Simulation summary

Calculations on the (100) surface of TiTa2W2Mo4 (space group C2/m) (12.8 Å film) with vdW-DF3-opt2 yield an electronic density of states near the Fermi level (within about 0.2 eV) of 0.780 states/eV per atom.